r2SCAN meta-GGA run on rhombohedral F₆FrRh (space group No. 148) finished: ΔE_hull = 0.0 meV per atom, mass per unit volume = 5.00 g/cm^3, formation energy with SOC = -2.068 eV atom⁻¹
r2SCAN meta-GGA run on hexagonal As₂CoNb₆ (space group No. 189) finished: volume-normalized absorption cross section of a small nanosphere in water (400–700 nm) = 12 μm²/μm³, volume-normalized absorption cross section of a small nanosphere in water (700–1350 nm) = 4.2 μm²/μm³
r2SCAN + spin-orbit coupling run on rock-salt CaPo, electron carriers (remark: The undoped crystal's own electrons and holes change the coefficient by 10 μV/K or more up to 10¹⁸ per cm³ at 900 K, and the second set's often at heavier doping and lower temperature too. Those values hang on the gap, and on giving electrons and holes the same relaxation time. r2SCAN usually makes a gap too narrow. HSE06 gives these bands a gap of 1.21 eV) finished: Seebeck coefficient (1e+18 cm⁻³ doping, 900 K) = -595 μV/K, Seebeck coefficient (1e+19 cm⁻³ doping, 900 K) = -433 μV/K, Seebeck coefficient (1e+20 cm⁻³ doping, 900 K) = -241 μV/K, Seebeck coefficient (1e+21 cm⁻³ doping, 900 K) = -86 μV/K
r2SCAN+rVV10 run on orthorhombic MnS₅SbSn₂ (space group No. 36) finished: total magnetic moment per atom = 0.00 μB per atom
r2SCAN meta-GGA run on hexagonal ordered Hf₀.₅Ti₀.₅P (space group No. 186) finished: Drude plasma frequency = 2.90 eV, Fermi-surface rms average of vF = 3.96 ×10⁵ m/s, ρ0 × λ = 25.0 ×10⁻¹⁶ Ω m², ωp,min = 2.14 eV, highest plasma frequency ωp in any direction = 3.22 eV, ρ0λ along the best axis = 21.4 ×10⁻¹⁶ Ω m²
r2SCAN meta-GGA run on tetragonal As₂O₅Sc₂Sr₃Zn₂ (space group No. 139) finished: mass per unit volume = 5.13 g/cm^3, energy relative to competing phases = 0 meV per atom, E_coh = 5.14 eV atom⁻¹
r2SCAN meta-GGA run on tetragonal AgPd₄Y₅ (space group No. 123) finished: perceptual lightness L* = 74, colour parameter a* = 4, b* = 17, CIELAB chroma C* = 17
r2SCAN+rVV10 run on triclinic C₁₂H₁₄Cl₂Te (space group No. 2) finished: average Bader charge of Te = 1.60 e, average Bader charge of Cl = -0.59 e
r2SCAN meta-GGA run on tetragonal AgNi₉V₂ (space group No. 123) finished: perceptual lightness L* = 88, colour parameter a* = -2, b* = 1, CIELAB chroma C* = 2
r2SCAN meta-GGA run on AgAuNiSn (space group P3m1) finished: formation energy = 0.20 eV atom⁻¹
r2SCAN + spin-orbit coupling run on rock-salt AsDy, holes (remark: The undoped crystal's own electrons and holes change the coefficient by 10 μV/K or more up to 10²⁰ per cm³ at 300 K, up to 10²¹ at 600 K and up to 10²¹ at 900 K, and the second set's often at heavier doping and lower temperature too. Those values, of which some even have their sign reversed, hang on the overlap, and on giving electrons and holes the same relaxation time. r2SCAN can close a real gap. In the DFT code and without spin-orbit coupling, HSE06 gives these bands no gap) finished: Seebeck coefficient (1e+18 cm⁻³ doping, 900 K) = -19 μV/K, Seebeck coefficient (1e+19 cm⁻³ doping, 900 K) = -18 μV/K, Seebeck coefficient (1e+20 cm⁻³ doping, 900 K) = -15 μV/K, Seebeck coefficient (1e+21 cm⁻³ doping, 900 K) = 29 μV/K
r2SCAN meta-GGA run on tetragonal AuFe₂Ni₉ (space group No. 123) finished: K0 = 206 GPa